Computed values

a BaMg₂P₂(101̄1)/SiSe₂(010) heterostructure was studied in r2SCAN+rVV10 with HSE06 band edges, where its valence band offset of the film with respect to the substrate equals 2.21 eV and its conduction band offset of the film with respect to the substrate equals 1.31 eV.
triclinic AgMg₂Nb₂O₈ (space group P1̄, triclinic) was studied in DFT (r2SCAN), where its single-crystal elastic constant C24 equals -13.6 GPa, its single-crystal elastic constant C25 equals 1.4 GPa, its single-crystal elastic constant C26 equals 8.1 GPa, its single-crystal elastic constant C34 equals -19.4 GPa, its single-crystal elastic constant C35 equals 21.0 GPa and its single-crystal elastic constant C36 equals 7.9 GPa.
monoclinic KPO₃NH₃ (space group P2₁/c, monoclinic) was studied in DFT (r2SCAN), where its calculated minimum vertical gap between the valence and conduction bands equals 5.43 eV.
hexagonal LiCaAs (space group P6₃/mmc, hexagonal) was studied in r2SCAN+rVV10, where its B_0 equals 49 GPa.
Within DFT (r2SCAN), orthorhombic Ca₂Mn₇P₄ (space group Pmn2₁, orthorhombic) is found to have a maximum ρλ over the transport axes of 66.8 ×10⁻¹⁶ Ω m².
Within PET-MAD-S 1.6 (machine-learned potential), Ir4Mg3Si (space group I4/mmm) (remark: without LO-TO splitting) is found to have a highest-frequency Γ mode without LO–TO splitting of 397 1/cm.
orthorhombic RuIr₃ (space group Fmmm, orthorhombic) was studied in HISS, where its calculated band gap equals 0.00 eV.
tetragonal NiRh₅Ga₄ (space group P4/mmm, tetragonal) was studied in DFT (r2SCAN), where its reflectivity at 450 nm equals 53 %, its reflectivity at 550 nm equals 53 %, its reflectivity at 633 nm equals 55 % and its reflectivity at 650 nm equals 56 %.
tetragonal Rb₂SiH₅F (space group I4mm, tetragonal) was studied in PET-MAD-S 1.6+D3(BJ) (machine-learned potential), where its lowest optical phonon frequency at Γ (imaginary shown as negative) equals 85.75 1/cm.
trigonal MgZn₄O₅ (space group P3m1, trigonal) was studied in r2SCAN shifted to the HSE06 gap, where its n(E ⊥ c) at 589 nm equals 1.95 and its refractive index along the c axis at 589 nm equals 1.94.
tetragonal VCrRhPt (space group I4̄m2, tetragonal) was studied in DFT (r2SCAN), where its n(V 3d) per atom summed over filled states equals 3.8, its barycentre of the filled part of the V 3d band referenced to the Fermi energy equals -1.91 eV, its n(Cr 3d) per atom summed over filled states equals 5.0, its barycentre of the filled part of the Cr 3d band referenced to the Fermi energy equals -1.98 eV, its n(Rh 4d) per atom summed over filled states equals 8.3 and its barycentre of the filled part of the Rh 4d band referenced to the Fermi energy equals -2.92 eV.
Within r2SCAN+U, orthorhombic Tl₂VF₆ (space group Immm, orthorhombic) is found to have a magnitude of the V spin magnetic moment with spin-orbit coupling of 0.79 μB and a spin contribution to the total magnetic moment with SOC of 1.00 μB per formula unit.
Within DD-RSH-CAM, Hᵢ in monoclinic MgGa₄O₇ (space group C2/c, monoclinic) is found to have an ε(+/-) − E_v of 5.95 eV and an E_c − ε(+/-) of 0.54 eV.
tetragonal CeSb (space group P4/mmm, tetragonal) was studied in r2SCAN+rVV10, where its shortest Ce–Sb bond length equals 3.36 Å.
tetragonal TiNiPt₂ (space group P4/mmm, tetragonal) was studied in DFT (r2SCAN), where its modulus of elasticity in shear equals 121 GPa, its E-modulus equals 311 GPa, its Poisson ratio (ν) equals 0.29, its mass per unit volume equals 14.8 g/cm3, its bulk modulus equals 243 GPa and its universal anisotropy index (5G_V/G_R + K_V/K_R − 6) equals 0.30.
Within HSE06 with independent particles, TlMnBr3 (space group Pnma) (wavelength: 193) is found to have an α at 193 nm based on the HSE06 electronic structure of 109.78 per μm, an independent-particle optical dielectric constant from the HSE06 band structure of 4.38 and a constringence from HSE06 hybrid-functional bands of 21.4.